First-principles data

tetragonal LaTiO3 (space group No. 140) was studied in MACE-MPA-0 (machine-learned potential), where its volume of the unit cell equals 249.0 Å³, its number of atoms in the cell equals 20 and its volume per atom equals 12.45 Å³. W2Mo2SSe7 (space group P3m1) was studied in r2SCAN+D3(BJ), where its volume of the unit cell equals 241.9 Å³, its number of formula units Z equals 1 and its volume per atom equals 20.16 Å³. Within PBEsol, rhombohedral KLaAg2I6 (space group No. 146) is found to have a volume of the unit cell (hexagonal axes) of 1122 Å³ and a number of atoms in the cell of 30. Within MACE-MPA-0 (machine-learned potential), cubic LiRuZn2 (space group No. 225) is found to have a volume of the unit cell of 220.9 Å³, a number of atoms in the cell of 16 and a volume per atom of 13.81 Å³. NbMo2CN2 (space group P-6m2) was studied in PBE, where its volume of the unit cell equals 62.94 Å³ and its number of formula units Z equals 1. tetragonal YScRuAg (space group No. 99) was studied in PET-MAD-S 1.6 (machine-learned potential), where its volume of the unit cell equals 79.48 Å³ and its number of formula units Z equals 1. hexagonal In2BP3O12 (space group No. 176) was studied in revPBE, where its volume of the unit cell equals 487.1 Å³ and its number of atoms in the cell equals 36. monoclinic Ti2Mo3 (space group No. 12) was studied in PBEsol, where its volume of the unit cell equals 154.2 Å³ and its number of atoms in the cell equals 10. tetragonal Na3WO4Cl (space group No. 129) was studied in PBE, where its volume of the unit cell equals 312.3 Å³, its number of atoms in the cell equals 18 and its volume per atom equals 17.35 Å³. Within r2SCAN, orthorhombic BaMg2AuSi (space group No. 42) is found to have a volume of the unit cell (20 atoms) of 488.1 Å³. WMoO6 (space group P4/mmm) was studied in SevenNet-l3i5 (machine-learned potential), where its volume of the unit cell equals 114.6 Å³ and its number of formula units Z equals 1. SrCo2SiGe (space group I4mm) was studied in PBEsol, where its volume of the unit cell (Z = 2) equals 163.9 Å³ and its volume per atom equals 16.39 Å³. cubic ordered Cs0.5Rb0.5SbO3 (space group No. 225) was studied in SevenNet-0 (machine-learned potential), where its volume of the unit cell (40 atoms) equals 567.8 Å³. tetragonal Ta5Hf2 (space group No. 139) was studied in PET-OMAD-S (machine-learned potential), where its volume of the unit cell (14 atoms) equals 262.6 Å³. Within PBEsol, cubic RuO2 (space group No. 205) is found to have a volume of the unit cell of 111.9 Å³ and a number of formula units Z of 4. tetragonal CsSnClIBr (space group No. 123) was studied in PET-OMAD-S (machine-learned potential), where its volume of the unit cell (Z = 4) equals 781.1 Å³. Within PBE+U, hexagonal Ba3Eu2Hg5Sn (space group No. 187) is found to have a volume of the unit cell (Z = 1) of 381.9 Å³. Within WC, cubic Ag4PbBi (space group No. 216) is found to have a volume of the unit cell (24 atoms) of 503.0 Å³. Within HISS, inverse perovskite Ti3InN is found to have a volume of the unit cell (Z = 1) of 71.30 Å³. Within r2SCAN+rVV10, tetragonal YBiSnO6 (space group No. 107) is found to have a volume of the unit cell (Z = 2) of 214.9 Å³. Within r2SCAN+rVV10, orthorhombic MgInAlS4 (space group No. 74) is found to have a volume of the unit cell of 565.0 Å³ and a number of formula units Z of 4. CdIn4P4S (space group R3m) was studied in LDA, where its volume of the unit cell (hexagonal axes) equals 740.9 Å³ and its number of atoms in the cell equals 30. Within PBEsol, orthorhombic Ta2Ge (space group No. 62) is found to have a volume of the unit cell of 199.3 Å³ and a number of formula units Z of 4. Within r2SCAN, orthorhombic TiGe2 (space group No. 63) is found to have a volume of the unit cell (Z = 4) of 192.7 Å³ and a volume per atom of 16.06 Å³. Rb2PbNpBr8 (space group P2/m) was studied in r2SCAN+U, where its volume of the unit cell (Z = 1) equals 497.9 Å³. Within Stillinger-Weber (force field), tetragonal ordered Cd0.2Zn0.8Se (space group No. 119) is found to have a volume of the unit cell (20 atoms) of 474.1 Å³ and a volume per atom of 23.70 Å³. Within PBE, cubic NiTi2 (space group No. 225) is found to have a volume of the unit cell (12 atoms) of 199.8 Å³. Within r2SCAN, orthorhombic Ba4ZnSi3 (space group No. 38) is found to have a volume of the unit cell (Z = 2) of 524.8 Å³. hexagonal BaMgSe2 (space group No. 194) was studied in HSE06, where its volume of the unit cell equals 219.0 Å³, its number of atoms in the cell equals 8 and its volume per atom equals 27.38 Å³. Within r2SCAN, hexagonal Hf2PbN (space group No. 194) is found to have a volume of the unit cell (8 atoms) of 137.9 Å³. monoclinic TiSeBr (space group No. 11) was studied in r2SCAN+D4, where its volume of the unit cell (6 atoms) equals 144.2 Å³. Within PET-MAD-S 1.6 (machine-learned potential), tetragonal WPt2In (space group No. 123) is found to have a volume of the unit cell (4 atoms) of 66.04 Å³.